Calculated properties

[r2SCAN] AuNbN2 (R-3m): net magnetic moment = 0.0 μB per atom